DFT results

Calculations on HNaS (space group I4/m) with PBE0 yield a calculated band gap of 4.66 eV.
Calculations on Br3CdI3InTl (space group P1) with r2SCAN+rVV10 yield a calculated band gap of 2.11 eV.
With HSE, we obtain for Co4MnS8 (space group C2/m) a calculated band gap of 0.00 eV.
Calculations on the (110) surface of AuZnGe (space group F-43m) (10.7 Å film) with optB88-vdW yield a calculated band gap of 0.00 eV.
Calculations on CuIrTi4 (space group P4/mmm) with HSE03 yield a calculated band gap of 0.00 eV.
Calculations on Au2ScTi (space group Pmm2) (1/1 superlattice) with WC yield a calculated band gap of 0.00 eV.
With HSE, we obtain for NdPdAs (space group P63/mmc) (remark: 4f levels left out) a calculated band gap of 0.00 eV.
With HSE, we obtain for F2GeS (space group Pnna) a calculated band gap of 4.31 eV.
Calculations on Ga2AlInAs3Sb (space group Cm) with HSE yield a calculated band gap of 0.97 eV.
With revPBE0, we obtain for BrCl3Cs2Mg (space group Immm) a calculated band gap of 6.33 eV.
With GW (G0W0@r2SCAN), we obtain for CaNa2O7P2 (space group P-1) a calculated band gap of 8.70 eV.
With HSE, we obtain for elpasolite Cl6Cs2DyNa (remark: 4f levels left out) a calculated band gap of 6.60 eV.
With HSE, we obtain for B2GaLuO6 (space group R-3) a calculated band gap of 6.88 eV.
Calculations on NaMnCl3 (space group R-3) (-3% biaxial strain in the (11-20) plane) with HSE yield a calculated band gap of 5.24 eV.
With HSE, we obtain for AgAuBa2Sb2 (space group Pc) a calculated band gap of 0.34 eV.
Calculations on CCa2Os2Si2 (space group C2/m) with r²SCAN yield a calculated band gap of 0.00 eV.